Computed values

[r2SCAN] orthorhombic BaNi₅P₂ (No. 71): unscreened Drude ħω_p = 3.05 eV, lowest bare plasma energy over all polarisations = 1.85 eV, lowest bulk plasmon energy = 12.80 eV, solar absorptance of an opaque sample = 47 %, daylight transmittance of a 10 nm film = 30 %, hyperbolic bandwidth = 0.00 eV
[r2SCAN] rhombohedral Sr₂Pt₆AlB (No. 166): reflectivity (450 nm) = 53 %, reflectivity (550 nm) = 55 %, reflectivity (633 nm) = 58 %, reflectivity (650 nm) = 58 %
[r2SCAN with HSE06 band edges] tetragonal AgGaGeS₄ (No. 82), Sb_Ge, in the growth that favours it most: defect formation energy of the +1 charge state for EF at the valence band edge = -0.28 eV, defect formation energy of the 0 charge state for EF at the valence band edge = 1.13 eV, defect formation energy of the -1 charge state for EF at the valence band edge = 2.78 eV
[r2SCAN] monoclinic BaMoAgP₃ (No. 11): calculated density = 4.85 g cm⁻³, formation energy ΔEcp relative to the most competing phases = 336 meV per atom, cohesive energy of the solid = 3.85 eV per atom
[r2SCAN with HSE06 band edges] monoclinic Cu₂MgSiSeS₃ (No. 8), S_Se, in the growth that favours it most: defect formation energy of the 0 charge state for EF at the valence band edge = -0.05 eV, defect formation energy of the -1 charge state for EF at the valence band edge = 3.00 eV, defect formation energy of the -2 charge state for EF at the valence band edge = 5.60 eV
[EV93] D024 TiPd3 (P63/mmc), As substituting for Ti (site 2 of 2), 25% As: mean density of states in a window of roughly ±0.4 eV centred on EF = 0.529 states/eV per atom
[r2SCAN+U+rVV10] monoclinic RbPuTiBr₆ (No. 9): Pu spin moment magnitude (with SOC) = 4.68 μB, Ti spin moment magnitude (with SOC) = 1.61 μB, net spin magnetisation including spin-orbit coupling = 6.86 μB per formula unit
[r2SCAN+rVV10] triclinic C₁₃H₁₁CoNO₆ (No. 2): N 2p orbital occupancy per atom = 3.5, occupied N 2p band center relative to the valence band maximum = -5.37 eV, H 1s orbital occupancy per atom = 0.5, occupied H 1s band center relative to the valence band maximum = -7.05 eV, Co 3d orbital occupancy per atom = 7.2, occupied Co 3d band center relative to the valence band maximum = -1.84 eV